{"compound": "titanium palladium germanide TiPd5Ge", "space_group": "P4/mmm", "method": "r2SCAN", "ωp [eV]": 2.7, "rms electron speed at EF [×10⁶ m/s]": 0.37, "Allen–Dynes logarithmically averaged phonon energy [meV]": 17, "coupling-weighted RMS phonon energy [meV]": 19, "electron-phonon coupling constant λ times mean square phonon energy [meV²]": 49, "λ-weighted median phonon energy [meV]": 18}
{"compound": "scandium bismuth selenide Sc4Bi3Se", "space_group": "Cmmm", "method": "r2SCAN", "ωp [eV]": 3.2, "rms electron speed at EF [×10⁶ m/s]": 0.54, "electronic density of states N(EF) for both spin directions [per eV per atom]": 0.34, "electron-phonon coupling parameter λep": 0.24, "transport e-ph coupling strength (λtr)": 0.30, "energy below which phonons contribute 50% of the transport coupling constant λtr [meV]": 18}
{"compound": "TiAl3-type TaPd3", "method": "r2SCAN", "ωp [eV]": 4.6, "rms electron speed at EF [×10⁶ m/s]": 0.61, "Allen–Dynes logarithmically averaged phonon energy [meV]": 15, "coupling-weighted RMS phonon energy [meV]": 17, "electron-phonon coupling constant λ times mean square phonon energy [meV²]": 51, "λ-weighted median phonon energy [meV]": 16}
{"compound": "YbIrIn5 intermetallic", "space_group": "P4/mmm", "method": "r2SCAN", "ħω_p,a [eV]": 4.5, "c-axis plasma frequency [eV]": 3.9}
{"compound": "Nb2W3Mo2", "space_group": "R-3m", "method": "PBEsol + SOC", "ωp [eV]": 6.6, "rms electron speed at EF [×10⁶ m/s]": 0.77, "Allen–Dynes logarithmically averaged phonon energy [meV]": 21, "coupling-weighted RMS phonon energy [meV]": 23, "electron-phonon coupling constant λ times mean square phonon energy [meV²]": 120, "λ-weighted median phonon energy [meV]": 22}
{"compound": "YScPt2Ga2 intermetallic", "space_group": "P-3m1", "method": "PBEsol + SOC", "ωp [eV]": 4.7, "rms electron speed at EF [×10⁶ m/s]": 0.58, "Allen–Dynes logarithmically averaged phonon energy [meV]": 7.3, "coupling-weighted RMS phonon energy [meV]": 12, "electron-phonon coupling constant λ times mean square phonon energy [meV²]": 92, "λ-weighted median phonon energy [meV]": 7.9}
{"compound": "indium bismuthide", "space_group": "P4/nmm", "method": "PBEsol + SOC", "ωp [eV]": 1.8, "rms electron speed at EF [×10⁶ m/s]": 0.50, "Allen–Dynes logarithmically averaged phonon energy [meV]": 5.3, "coupling-weighted RMS phonon energy [meV]": 7.2, "electron-phonon coupling constant λ times mean square phonon energy [meV²]": 12, "λ-weighted median phonon energy [meV]": 5.2}
{"compound": "Ba2Mg5Zn5 intermetallic", "space_group": "Pmmm", "method": "r2SCAN", "ωp [eV]": 4.5, "rms electron speed at EF [×10⁶ m/s]": 0.60, "electronic density of states N(EF) for both spin directions [per eV per atom]": 0.53, "electron-phonon coupling parameter λep": 0.48, "transport e-ph coupling strength (λtr)": 0.47, "energy below which phonons contribute 50% of the transport coupling constant λtr [meV]": 10}
{"compound": "Mg2RhAu intermetallic", "space_group": "P4/mmm", "method": "r2SCAN", "ωp [eV]": 5.4, "rms electron speed at EF [×10⁶ m/s]": 0.84, "Allen–Dynes logarithmically averaged phonon energy [meV]": 12, "coupling-weighted RMS phonon energy [meV]": 19, "electron-phonon coupling constant λ times mean square phonon energy [meV²]": 55, "λ-weighted median phonon energy [meV]": 9.6}
{"compound": "Sc3ZnO", "space_group": "Cmcm", "method": "r2SCAN", "ωp [eV]": 2.4, "rms electron speed at EF [×10⁶ m/s]": 0.30, "Allen–Dynes logarithmically averaged phonon energy [meV]": 19, "coupling-weighted RMS phonon energy [meV]": 24, "electron-phonon coupling constant λ times mean square phonon energy [meV²]": 120, "λ-weighted median phonon energy [meV]": 19}
{"compound": "zirconium titanium nitride ZrTi3N4", "space_group": "Cmmm", "method": "r2SCAN", "ωp [eV]": 7.2, "rms electron speed at EF [×10⁶ m/s]": 0.71, "electronic density of states N(EF) for both spin directions [per eV per atom]": 0.41, "electron-phonon coupling parameter λep": 0.82, "transport e-ph coupling strength (λtr)": 1.08, "energy below which phonons contribute 50% of the transport coupling constant λtr [meV]": 26}
{"compound": "YNiBC", "space_group": "P4/nmm", "method": "r2SCAN", "ωp [eV]": 3.4, "rms electron speed at EF [×10⁶ m/s]": 0.58, "Allen–Dynes logarithmically averaged phonon energy [meV]": 35, "coupling-weighted RMS phonon energy [meV]": 49, "electron-phonon coupling constant λ times mean square phonon energy [meV²]": 470, "λ-weighted median phonon energy [meV]": 49}
{"compound": "calcium platinum aluminum germanide Ca3PtAl3Ge2", "space_group": "P-62m", "method": "PBEsol + SOC", "ωp [eV]": 3.1, "rms electron speed at EF [×10⁶ m/s]": 0.50, "Allen–Dynes logarithmically averaged phonon energy [meV]": 21, "coupling-weighted RMS phonon energy [meV]": 24, "electron-phonon coupling constant λ times mean square phonon energy [meV²]": 160, "λ-weighted median phonon energy [meV]": 23}
{"compound": "HfNiAu intermetallic", "space_group": "I4mm", "method": "PBEsol + SOC", "ωp [eV]": 4.3, "rms electron speed at EF [×10⁶ m/s]": 0.54, "electronic density of states N(EF) for both spin directions [per eV per atom]": 0.38, "electron-phonon coupling parameter λep": 0.22, "transport e-ph coupling strength (λtr)": 0.24, "energy below which phonons contribute 50% of the transport coupling constant λtr [meV]": 15}
{"compound": "Ba4RhAgZn2 intermetallic", "space_group": "P-6m2", "method": "r2SCAN", "ħω_p,a [eV]": 2.3, "c-axis plasma frequency [eV]": 2.3}
{"compound": "LaNi2B2C", "space_group": "I4/mmm", "method": "r2SCAN", "ħω_p,a [eV]": 4.9, "c-axis plasma frequency [eV]": 3.8}